Simulation summary

When cubic palladium (Pd) (Im-3m, #229) is calculated with PBEsol+DMFT, the electronic specific heat coefficient is 3.399 mJ/(mol K²). As measured, Pd (Fm-3m) has a Sommerfeld coefficient of 9.42 mJ/(mol K²) (low-temperature calorimetry).

We ran r2SCAN+rVV10, harmonic on tetragonal indium monoxide (InO) (I4/mmm, #139) and found that its r2SCAN ratio of the top to the bottom of the first phonon gap (1 if gapless) is 1.16, its zero-point energy E_ZP from r2SCAN phonons is 52.9 meV atom⁻¹ and its r2SCAN vibrational entropy at 298 K is 49.8 J/(mol K).